Computed values

According to r2SCAN, Cs2S2O6 [P6_3mc, #186] has a highest infrared-active longitudinal optical mode frequency of 1270 cm^-1.